First-principles data

* stillwellite-type SrBPO<sub>5</sub>, T = 300 K: r2SCAN phonon frequency at which cumulative κ<sub>lat</sub> reaches 50% of the total 144 1/cm, phonon frequency at which cumulative κ<sub>lat</sub> reaches 90% of the total 643 1/cm
* VTiO<sub>3</sub> in R-3, #148, T = 600 K: r²SCAN+U phonon frequency at which cumulative κ<sub>lat</sub> reaches 50% of the total 91 1/cm, phonon frequency at which cumulative κ<sub>lat</sub> reaches 90% of the total 247 1/cm
* CdSeO<sub>4</sub>·H<sub>2</sub>O in P2<sub>1</sub>/c, #14, T = 300 K: r2SCAN phonon frequency at which cumulative κ<sub>lat</sub> reaches 50% of the total 36 1/cm, phonon frequency at which cumulative κ<sub>lat</sub> reaches 90% of the total 88 1/cm
* P2TeSe6 in R3, at 300 K: r²SCAN+rVV10 phonon frequency at which cumulative κ<sub>lat</sub> reaches 50% of the total 28 1/cm, phonon frequency at which cumulative κ<sub>lat</sub> reaches 90% of the total 99 1/cm
* Ag3Mg2PtO6 in C2/m, at 300 K: r2SCAN phonon frequency at which cumulative κ<sub>lat</sub> reaches 50% of the total 50 1/cm, phonon frequency at which cumulative κ<sub>lat</sub> reaches 90% of the total 189 1/cm
* SrLiSb in Pnma, #62, T = 600 K: r²SCAN+rVV10 phonon frequency at which cumulative κ<sub>lat</sub> reaches 50% of the total 55 1/cm, phonon frequency at which cumulative κ<sub>lat</sub> reaches 90% of the total 92 1/cm
* Ga<sub>4</sub>BaO<sub>7</sub> in Pmn2<sub>1</sub>, #31, T = 600 K: r2SCAN phonon frequency at which cumulative κ<sub>lat</sub> reaches 50% of the total 60 1/cm, phonon frequency at which cumulative κ<sub>lat</sub> reaches 90% of the total 360 1/cm
* WFe<sub>2</sub>Ba<sub>3</sub>O<sub>9</sub> in P6<sub>3</sub>mc, #186, T = 300 K: r²SCAN+U phonon frequency at which cumulative κ<sub>lat</sub> reaches 50% of the total 52 1/cm, phonon frequency at which cumulative κ<sub>lat</sub> reaches 90% of the total 177 1/cm
* P<sub>2</sub>Se in P2<sub>1</sub>/m, #11, T = 300 K: r²SCAN+rVV10 phonon frequency at which cumulative κ<sub>lat</sub> reaches 50% of the total 62 1/cm, phonon frequency at which cumulative κ<sub>lat</sub> reaches 90% of the total 191 1/cm
* LaV(PO4)2 in C2, at 600 K: r²SCAN+U phonon frequency at which cumulative κ<sub>lat</sub> reaches 50% of the total 74 1/cm, phonon frequency at which cumulative κ<sub>lat</sub> reaches 90% of the total 482 1/cm
* Nb<sub>2</sub>O<sub>3</sub> in C2/c, #15, T = 600 K: r2SCAN phonon frequency at which cumulative κ<sub>lat</sub> reaches 50% of the total 97 1/cm, phonon frequency at which cumulative κ<sub>lat</sub> reaches 90% of the total 216 1/cm
* Mn3CrO6 in R-3, at 300 K: r²SCAN+U phonon frequency at which cumulative κ<sub>lat</sub> reaches 50% of the total 70 1/cm, phonon frequency at which cumulative κ<sub>lat</sub> reaches 90% of the total 208 1/cm
* Hf3TiO8 in P-1, at 300 K: r2SCAN phonon frequency at which cumulative κ<sub>lat</sub> reaches 50% of the total 66 1/cm, phonon frequency at which cumulative κ<sub>lat</sub> reaches 90% of the total 293 1/cm
* Al<sub>2</sub>Se<sub>2</sub>S in C2/m, #12, T = 600 K: r²SCAN+rVV10 phonon frequency at which cumulative κ<sub>lat</sub> reaches 50% of the total 43 1/cm, phonon frequency at which cumulative κ<sub>lat</sub> reaches 90% of the total 118 1/cm
* InS in C2/m, at 300 K: r²SCAN+rVV10 phonon frequency at which cumulative κ<sub>lat</sub> reaches 50% of the total 44 1/cm, phonon frequency at which cumulative κ<sub>lat</sub> reaches 90% of the total 105 1/cm
* D0a Ni<sub>3</sub>Ta, T = 600 K: r2SCAN phonon frequency at which cumulative κ<sub>lat</sub> reaches 50% of the total 85 1/cm, phonon frequency at which cumulative κ<sub>lat</sub> reaches 90% of the total 200 1/cm
* SnBa<sub>2</sub>CsS<sub>4</sub>Cl in I4/mcm, #140, T = 300 K: r²SCAN+rVV10 phonon frequency at which cumulative κ<sub>lat</sub> reaches 50% of the total 35 1/cm, phonon frequency at which cumulative κ<sub>lat</sub> reaches 90% of the total 97 1/cm
* MnLaSbO<sub>6</sub> in P312, #149, T = 300 K: r²SCAN+U phonon frequency at which cumulative κ<sub>lat</sub> reaches 50% of the total 72 1/cm, phonon frequency at which cumulative κ<sub>lat</sub> reaches 90% of the total 211 1/cm
* IrGaLaO<sub>6</sub> in P-31c, #163, T = 300 K: r2SCAN phonon frequency at which cumulative κ<sub>lat</sub> reaches 50% of the total 56 1/cm, phonon frequency at which cumulative κ<sub>lat</sub> reaches 90% of the total 156 1/cm
* CdAl4O7 in C2/c, at 600 K: r2SCAN phonon frequency at which cumulative κ<sub>lat</sub> reaches 50% of the total 66 1/cm, phonon frequency at which cumulative κ<sub>lat</sub> reaches 90% of the total 373 1/cm
* NiAgF<sub>6</sub> in P2<sub>1</sub>/c, #14, T = 300 K: r²SCAN+U phonon frequency at which cumulative κ<sub>lat</sub> reaches 50% of the total 62 1/cm, phonon frequency at which cumulative κ<sub>lat</sub> reaches 90% of the total 137 1/cm
* SnRhCa<sub>2</sub>O<sub>6</sub> in P2<sub>1</sub>/c, #14, T = 300 K: r2SCAN phonon frequency at which cumulative κ<sub>lat</sub> reaches 50% of the total 81 1/cm, phonon frequency at which cumulative κ<sub>lat</sub> reaches 90% of the total 205 1/cm
* Rh<sub>2</sub>CaO<sub>4</sub> in Fd-3m, #227, T = 300 K: r2SCAN phonon frequency at which cumulative κ<sub>lat</sub> reaches 50% of the total 74 1/cm, phonon frequency at which cumulative κ<sub>lat</sub> reaches 90% of the total 202 1/cm
* BaMg2BiSb in P3m1, at 300 K: r²SCAN+rVV10 phonon frequency at which cumulative κ<sub>lat</sub> reaches 50% of the total 46 1/cm, phonon frequency at which cumulative κ<sub>lat</sub> reaches 90% of the total 80 1/cm
* CrBa<sub>2</sub>SbO<sub>6</sub> in Fm-3m, #225, T = 600 K: r²SCAN+U phonon frequency at which cumulative κ<sub>lat</sub> reaches 50% of the total 74 1/cm, phonon frequency at which cumulative κ<sub>lat</sub> reaches 90% of the total 226 1/cm
* RhCaSr<sub>2</sub>O<sub>6</sub> in P2<sub>1</sub>/c, #14, T = 300 K: r2SCAN phonon frequency at which cumulative κ<sub>lat</sub> reaches 50% of the total 53 1/cm, phonon frequency at which cumulative κ<sub>lat</sub> reaches 90% of the total 157 1/cm
* ZrY<sub>2</sub>O<sub>5</sub> in Pnma, #62, T = 600 K: r2SCAN phonon frequency at which cumulative κ<sub>lat</sub> reaches 50% of the total 81 1/cm, phonon frequency at which cumulative κ<sub>lat</sub> reaches 90% of the total 216 1/cm
* MnFe(PO4)2 in Pmn21, at 600 K: r²SCAN+U phonon frequency at which cumulative κ<sub>lat</sub> reaches 50% of the total 68 1/cm, phonon frequency at which cumulative κ<sub>lat</sub> reaches 90% of the total 215 1/cm
* Ca3RuO6 in P21/c, at 300 K: r2SCAN phonon frequency at which cumulative κ<sub>lat</sub> reaches 50% of the total 64 1/cm, phonon frequency at which cumulative κ<sub>lat</sub> reaches 90% of the total 205 1/cm
* Ba2CaCuGa2F14 in C2/c, at 300 K: r2SCAN phonon frequency at which cumulative κ<sub>lat</sub> reaches 50% of the total 41 1/cm, phonon frequency at which cumulative κ<sub>lat</sub> reaches 90% of the total 156 1/cm
* Sr3Al2P4 in Pnnm, at 600 K: r²SCAN+rVV10 phonon frequency at which cumulative κ<sub>lat</sub> reaches 50% of the total 53 1/cm, phonon frequency at which cumulative κ<sub>lat</sub> reaches 90% of the total 195 1/cm
* Rh<sub>2</sub>ZnTe<sub>4</sub> in Fd-3m, #227, T = 600 K: r²SCAN+rVV10 phonon frequency at which cumulative κ<sub>lat</sub> reaches 50% of the total 36 1/cm, phonon frequency at which cumulative κ<sub>lat</sub> reaches 90% of the total 93 1/cm